Simulation summary

PET-MAD-S 1.6 (machine-learned potential) predicts that monoclinic InAg$_{8}$Au$_{2}$Sb [C2/m] has a conventional cell volume of 445.4 Å³, a number of formula units Z of 2 and a volume per atom of 18.56 Å³.
DFT (r2SCAN) gives orthorhombic Cu$_{2}$MgO$_{3}$ [Cmmm] a conventional cell volume of 123.5 Å³ and a number of formula units Z of 2.
r2SCAN+SOC gives LaInSi2 [P-3m1] a conventional cell volume (Z = 2) of 190.0 Å³ and a volume per atom of 23.75 Å³.
DFT (PBEsol) gives Au4In2Sn3BiSb2 [I-42m] a conventional cell volume of 603.9 Å³ and a number of formula units Z of 2.
r2SCAN-L predicts that monoclinic Ga$_{2}$InNSb$_{2}$ [Cm] has a conventional cell volume of 283.5 Å³ and a number of formula units Z of 2.
r2SCAN+rVV10 predicts that orthorhombic HfGeSe$_{3}$ [Pnma] has a conventional cell volume (20 atoms) of 519.8 Å³ and a volume per atom of 25.99 Å³.
DFT (r2SCAN) predicts that AlGaIn2S6 [P-6m2, hexagonal] has a conventional cell volume of 209.0 Å³ and a number of formula units Z of 1.
r2SCAN+rVV10 gives rhombohedral TiHCl [R$\bar{3}$m] a conventional cell volume (hexagonal axes, Z = 6) of 234.0 Å³ and a volume per atom of 13.00 Å³.